Calculated properties

[r²SCAN+rVV10] trigonal barium zincate (01-12)/L-Mg2NF(001) interface: work of separation = 1.26 J/m2, minimum atom–atom distance between film and substrate = 1.92 Å, interfacial dipole = -0.08 eV
[r²SCAN+rVV10] ε-TaN-type tantalum nitride (11−20)–nickel(001) interface: work of separation = 3.09 J/m2, metal–substrate work of adhesion Wa (not exceeding 2σ_metal) = 3.09 J/m2, θc = 87 °, interfacial separation = 1.77 Å
[r²SCAN+rVV10] α-GaGeTe(0001)/tetragonal copper(I) sulfide (102) interface: work of separation = 0.43 J/m2, minimum atom–atom distance between film and substrate = 2.65 Å, interfacial dipole = -0.94 eV
[r²SCAN+rVV10] lanthanum phosphate (001)–indium(101) interface (remark: this method failed a lab check: a work of adhesion's change between two substrates): work of separation = 0.48 J/m2, metal–substrate work of adhesion Wa (not exceeding 2σ_metal) = 0.48 J/m2, θc = 94 °